crystal  symmetry  theory  result
cubic CsSnCl3  Pm-3m  r2SCAN  unit cell volume (5 atoms) 172.4 Å³
MnInCr4Se8  F-43m  r2SCAN  unit cell volume 1259 Å³; number of atoms in the cell 56
AuKF₄  #123  SG4  unit cell volume 116.1 Å³; number of atoms in the cell 6
C8H6I4  P-1  rVV10  unit cell volume 297.3 Å³; number of atoms in the cell 18; volume per atom 16.52 Å³